Simulation summary

Na on Rh's site in NaRhZrO4 (Imma) was studied in DFT-HSE06 (remark: further charges may be stable), where its (-1/-2) charge transition level above the VBM equals 0.84 eV and its (-1/-2) charge transition level below the CBM equals 2.24 eV. stannite Cu2CdSnS4 (I-42m) was studied in B1WC, where its calculated E$_{g}$^dir equals 1.105 eV. In experiments on Cu2CdSnS4 (I-42m), the band gap is 1.4 eV (tetragonal). Within r²SCAN+rVV10, ScPSe$_{2}$S$_{2}$ (P$\bar{1}$, no. 2) is found to have a hull distance of 3 meV per atom, a cohesive energy per atom of 4.20 eV atom⁻¹ and a crystallographic density D$_{x}$ of 3.56 g cm⁻³. Ca3BiP (Pm-3m) was studied in r²SCAN+rVV10, where its bulk modulus B$_{0}$ equals 41 GPa. Within DFT-r2SCAN, La$_{2}$Pt$_{4}$ZnAl$_{3}$ (P$\bar{4}$m2, no. 115) is found to have an Im ε$_{inter}$ at ħω = 0.5 eV of 78, an Im ε$_{inter}$ at ħω = 0.75 eV of 44, an Im ε$_{inter}$ at ħω = 1 eV of 33, an Im ε$_{inter}$ at ħω = 1.25 eV of 17, an Im ε$_{inter}$ at ħω = 1.5 eV of 18 and an Im ε$_{inter}$ at ħω = 2 eV of 12. Within r²SCAN+U+rVV10, Ni$_{7}$O$_{8}$ (Fm$\bar{3}$m, no. 225) is found to have a crystallographic density D$_{x}$ of 6.33 g cm⁻³ and a decomposition energy ΔE$_{d}$ (compound minus competing phases) of -8 meV per atom. Within DFT-r2SCAN, the (110) surface of Co$_{2}$AlSi (Fm$\bar{3}$m, no. 225) (Co$_{2}$AlSi-terminated, with Co$_{2}$AlSi beneath) is found to have an atom-projected moment m of the Co atoms closest to the surface of 0.81 μ_B. Within r²SCAN with HSE06's shift, Al$_{2}$O$_{3}$–TiO$_{2}$ glass (81.8 mol% Al$_{2}$O$_{3}$, 18.2 mol% TiO$_{2}$) (remark: a learned potential made the glass) is found to have a calculated Tauc band gap of 4.364 eV and a real part of the refractive index at 633 nm of 1.761. Within r²SCAN+rVV10 shifted to the HSE06 gap, Fr$_{2}$Ag$_{2}$TiSe$_{4}$ (C222, no. 21) is found to have a calculated absorption onset energy minus bandgap of 0.58 eV, a direct absorption onset at α = 10 μm⁻¹ of 3.02 eV, a direct contribution to the absorption coefficient at 589 nm of 0.00 per μm and a maximum theoretical PV efficiency for a 0.5-micrometer-thick absorber (direct absorption only) of 6.2 %. Within r²SCAN+U, the (10-11) surface of Cu2GaCrO4 (P-3m1) (ending in half a plane of O over half a plane of CuO, half a plane of Cr, half a plane of CuO, half a plane of O and Ga, from the bulk band edges) is found to have an E$_{vac}$ − E$_{VBM}$ of 5.67 eV. Cs$_{2}$SnI$_{5}$Cl (I4mm, no. 107) was studied in r²SCAN+rVV10, where its electron density-of-states effective mass equals 0.25 m₀, its effective density of states in the conduction band at room temperature equals 3.1e+18 per cm³, its energy separation to the next conduction band equals 3.90 eV, its hole effective mass equals 1.0 m₀, its effective hole mass for density of states calculations equals 2.0 m₀ and its N$_{V}$ (300 K) equals 7.1e+19 per cm³. Within r²SCAN+rVV10, Ba$_{2}$Sr$_{3}$Sb$_{3}$ (P6$_{3}$/mcm, no. 193) is found to have an electron count per formula unit in the interstitial region of 0.26.